Calculated properties

When hexagonal Cu3PtNiSc3 (#190) is calculated with PET-OMat-S (machine-learned potential), the unit-cell volume is 266.3 Å³, the number of formula units Z is 2 and the volume per atom is 16.64 Å³.

We ran r²SCAN on trigonal LuLa3O6 (#156) and found that its unit cell volume (10 atoms) is 155.0 Å³.

When triclinic Fe5NbP6O24 (#1) is calculated with r²SCAN+U, the unit cell volume (Z = 1) is 444.6 Å³ and the volume per atom is 12.35 Å³.

We ran r²SCAN on hexagonal Al3Pd2Ca (#191) and found that its volume of the conventional unit cell is 107.4 Å³ and its number of atoms in the cell is 6.